First-principles data

The V_Te defect in In2 O6 Te1 [P321, trigonal] (1a (0, 0, 0)) was studied in r²SCAN with HSE06 band edges, where its (+/0) donor level above the valence band equals 2.25 eV, its (+/0) donor level below the conduction band equals 0.84 eV, its (0/2-) transition level above the valence band equals 2.62 eV, its (0/2-) transition level below the conduction band equals 0.47 eV, its (2-/3-) triple acceptor level above the valence band equals 3.03 eV and its (2-/3-) triple acceptor level below the conduction band equals 0.06 eV.

A (111) slab of cubic ZrAl3 was studied in r2SCAN meta-GGA, where its work function equals 4.4 eV. When ZrAl3 (phase not stated) is measured, the work function is 3.31 eV (1400 K, approximate).

Within r²SCAN shifted to the HSE06 gap, Li2CeBiS4 [P2/m] is found to have a refractive index at 589 nm nearly parallel to a* of 2.44, a 589 nm refractive index for polarization 3° off the c-axis of 2.54 and a n (E ∥ b, λ = 589 nm) of 2.57.

Within r2SCAN meta-GGA, Al8 Hf2 Pd1 [P4/mmm, tetragonal] is found to have an imaginary dielectric function ε_2 (interband only) at 0.5 eV of 97, an imaginary dielectric function ε_2 (interband only) at 0.75 eV of 48, an imaginary dielectric function ε_2 (interband only) at 1 eV of 36, an imaginary dielectric function ε_2 (interband only) at 1.25 eV of 31, an imaginary dielectric function ε_2 (interband only) at 1.5 eV of 23 and an imaginary dielectric function ε_2 (interband only) at 2 eV of 18.

Within r2SCAN meta-GGA, Al20 Eu1 V2 [Fd-3m, cubic] is found to have a 5d-projected electron count per Eu site in the occupied bands of 2.5, a centroid of the occupied Eu 5d PDOS (E_F = 0) of -3.37 eV, a 4f-projected electron count per Eu site in the occupied bands of 6.8, a centroid of the occupied Eu 4f PDOS (E_F = 0) of -0.83 eV, a 3d-projected electron count per V site in the occupied bands of 4.3 and a centroid of the occupied V 3d PDOS (E_F = 0) of -2.12 eV.

Within r2SCAN meta-GGA, Ag2 Ba1 S2 [P-3m1, trigonal] is found to have a max. polar LO freq. of 243 cm^-1.

amorphous Na–O–K–Ba–Al–Si–P (3.45 at.% Na, 65.2 at.% O, 4.09 at.% K, 2.31 at.% Ba, 3.04 at.% Al, 0.45 at.% Si and 21.46 at.% P) was studied in r²SCAN+rVV10 (remark: a learned potential made the glass), where its phonon heat capacity C_v(500 K) in the harmonic approximation equals 0.850 J g⁻¹ K⁻¹ and its phonon heat capacity C_v(600 K) in the harmonic approximation equals 0.899 J g⁻¹ K⁻¹.

Within r²SCAN+rVV10, KIn2AcI6 [R3] is found to have a formation energy relative to the convex hull of 83 meV/atom, a cohesive energy per atom of 3.08 eV per atom, a crystallographic density D_x of 4.36 g/cm^3 and a SOC-corrected formation energy of -1.185 eV per atom.

Within rev-vdW-DF2, Mn3Al2Si3O12 [Ia-3d] is found to have a spin magnetic moment of Mn of 4.24 μB.

Within r2SCAN meta-GGA, V2Pd6Cu [Fmmm] is found to have an electronic DOS at the Fermi energy of 0.61 per eV per atom.

Ga1 Si1 Zr4 [I422, tetragonal] (6 GPa) was studied in r²SCAN+SOC, where its density of states N(E) averaged over approximately E_F ± 0.2 eV equals 0.665 states/eV per atom.

The Li_Mg defect in double perovskite Sr2MgMoO6 [I4/m, tetragonal] (Δμ at the growth limit of lowest defect ΔH_f) was studied in r²SCAN with HSE06 band edges (remark: further charges may be stable), where its formation energy at the VBM for charge state -1 equals 2.02 eV.

Within r2SCAN meta-GGA, LaIn [Cmcm] is found to have a main component V_zz of the EFG tensor at La of -11.0 ×10²¹ V/m², a η of the EFG at La of 0.48, a La quadrupolar coupling magnitude of 55.0 MHz and a frequency of the uppermost La NQR line of 11.5 MHz.

Within HSE06 hybrid DFT, the (11-20) surface of KHBr2 [P63/mmc] (10.2 Å film) is found to have a VBM depth below vacuum of 7.3 eV.

Mo5 Nb6 Ti1 [Immm, orthorhombic] was studied in PET-OMat-S (machine-learned potential), where its B_0 equals 194 GPa.

Cs2 H5 N1 [Cm, monoclinic] was studied in DFT (PBEsol), where its static ε_r equals 7.

C1 Mn2 Ni1 Zn1 [P4/mmm, tetragonal] (↑↑↓ spin order) was studied in AM05, where its net spin moment equals 0.3 μ_B/atom.

Within r2SCAN meta-GGA, Ni2 Ru1 Si3 [Pmm2, orthorhombic] is found to have a computed VBM–CBM gap of 0.0 eV.

cotunnite-type MnF2 [Pnma] was studied in r²SCAN+U, where its net spin moment equals 0.0 μ_B/atom.

Within PET-OMat-S (machine-learned potential), Hg2 Mg3 S1 Te4 [R3m, rhombohedral] is found to have an E_f of -0.6 eV per atom.

Within r²SCAN + SOC, holes in chernovite (YAsO4) is found to have a Seebeck coefficient α for a doping density of 1e+18/cm³ at 600 K of 832 μV/K, a Seebeck coefficient α for a doping density of 1e+19/cm³ at 600 K of 634 μV/K, a Seebeck coefficient α for a doping density of 1e+20/cm³ at 600 K of 436 μV/K and a Seebeck coefficient α for a doping density of 1e+21/cm³ at 600 K of 246 μV/K.

A (110) slab of Co1 Ni1 Ti1 Zn1 [F-43m, cubic] (t_film = 6.1 Å) was studied in HSE06 hybrid DFT, where its computed VBM–CBM gap equals 0.0 eV.

Within r2SCAN meta-GGA, Ni1 Rh1 Zr2 [Amm2, orthorhombic] is found to have an imaginary dielectric function ε_2 (interband only) at 0.5 eV of 80, an imaginary dielectric function ε_2 (interband only) at 0.75 eV of 51, an imaginary dielectric function ε_2 (interband only) at 1 eV of 38, an imaginary dielectric function ε_2 (interband only) at 1.25 eV of 29, an imaginary dielectric function ε_2 (interband only) at 1.5 eV of 27 and an imaginary dielectric function ε_2 (interband only) at 2 eV of 22.

ordered Ba3Sb0.5P1.5 [I-42d, tetragonal] was studied in r²SCAN+rVV10, where its net spin moment equals 0.0 μ_B/atom.

Gd1 K3 O8 V2 [P21/m, monoclinic] was studied in r2SCAN meta-GGA, where its average on-site IFC (K) equals 41 N/m, its average on-site IFC (Gd) equals 191 N/m, its average on-site IFC (V) equals 833 N/m and its average on-site IFC (O) equals 227 N/m.

Within r2SCAN meta-GGA, a (021) slab of Co1 Pu3 [Cmcm, orthorhombic] (Pu termination above PuCo) is found to have an outward relaxation of surface Pu atoms relative to the slab center of -0.27 Å.

Within r2SCAN meta-GGA, Ag5 Al1 Zn4 [P4/mmm, tetragonal] is found to have a R at λ = 450 nm of 65 %, a R at λ = 550 nm of 62 %, a R at λ = 633 nm of 59 % and a R at λ = 650 nm of 60 %.

ZnIn2GeN4 [I-42m] was studied in an estimate of the branch point (r²SCAN), where its charge neutrality level above the VBM equals 1.51 eV.

Within r2SCAN meta-GGA, Fe2 La2 O3 S2 [I4/mmm, tetragonal] (calculated at 300 K) is found to have a phonon thermal conductivity of 3.8 W/mK, a lattice thermal conductivity without isotope scattering of 3.8 W/mK, a polycrystalline lattice thermal conductivity (100 nm grain size) of 3.0 W/mK, a lattice heat diffusivity of 1.7 mm²/s, a heat capacity at constant volume (C_v) of 2.25 MJ/(m³ K) and a heat-capacity-weighted phonon–phonon linewidth in per cent of frequency of 4.8.

Within r2SCAN meta-GGA, chalcopyrite ZnGeP2 [I-42d, tetragonal] (shear strain of +1.12% between the [100] and [001] directions) is found to have a wavenumber of the lowest-lying optical phonon at the Brillouin zone centre (negative if imaginary) of 101.5 cm^-1, a ⟨ε_∞⟩ of 10.56 and a mean long-wavelength refractive index of 3.249. In the lab, unstrained ZnGeP2 (I-42d) shows a refractive index of 3.14 (at 2300 nm). In the lab, unstrained ZnGeP2 (chalcopyrite, I-42d) shows an electronic permittivity of 10.07.

Within r2SCAN meta-GGA, La2 Mg1 Rh3 Sn4 [P-4m2, tetragonal] is found to have a R at λ = 450 nm of 39 %, a R at λ = 550 nm of 47 %, a R at λ = 633 nm of 46 % and a R at λ = 650 nm of 48 %.

Within r2SCAN meta-GGA, In2Sn3S7 [P21/m] is found to have a clamped-ion dielectric permittivity ε(∞) of 10.1, an ionic dielectric constant ε_ion of 51.0, a RI of 3.18, a birefringence δ of 0.369, a normal-incidence reflectance below the band gap of 0.271 and a high-frequency polarizability α_∞ of 50.0 Å³ per formula unit.